Simulation summary

With HSE06, we obtain for trigonal BaPdPO6 (P312) a calculated band gap E_g of 0.00 eV.

Calculations on RbErP2Se7 (C2) with r²SCAN+rVV10 (remark: 4f levels left out) yield a calculated band gap E_g of 1.71 eV.